Computed values

r2SCAN meta-GGA gives Mg<sub>2</sub>Hg<sub>5</sub>S<sub>5</sub>Se<sub>2</sub> (Cm) an average Hg-site bond length (4 nearest neighbors) of 2.605 Å.